Crystal; Space group; Functional; Result
IrTa; P4/mmm, no. 123; r2SCAN; "conventional cell volume (2 atoms) 31.66 Å³; volume per atom 15.83 Å³"
VMo2S3Se3; Cm, no. 8; rev-vdW-DF2; "volume of the unit cell 338.5 Å³; number of formula units Z 2"
Cd2Si2P3Sb; C2, no. 5; PBEsol; volume of the conventional unit cell (16 atoms) 365.4 Å³
HfTaSi2; P21/m; r2SCAN; "cell volume V (Z = 2) 127.6 Å³; volume per atom 15.95 Å³"